DFT results

[DFT-HSE06] Cd3Nb2O8 in Cmce, #64: total magnetic moment = 0.00 μB/formula unit
[DFT-PBE] SrMg2Ag in Cmcm: total magnetic moment = 0.00 μB/formula unit
[HSE06+D3] TlPbHgIn5(OH)16F8 in P-1, #2: total magnetic moment = 0.00 μB/formula unit
[r2SCAN+rVV10] MoOCl3 in P21/c: total magnetic moment = 0.00 μB/formula unit